First-principles data

At the DFT-r2SCAN level, TaYO4 [Cmc21] shows a calculated non-polar reference's band gap of 3.50 eV. According to DFT-r2SCAN, wurtzite-derived WZn3N4 has a calculated non-polar reference's band gap of 1.46 eV.